Sr6Se5 (C2/m); r²SCAN+rVV10 shifted to the HSE06 gap; computed absorption onset energy minus bandgap 0.21 eV; energy at which direct absorption first reaches 10 per micrometre 1.61 eV; direct absorption coefficient at 589 nm 18 per μm; maximum theoretical PV efficiency for a 0.5-micrometer-thick absorber (direct absorption only) 20.2 %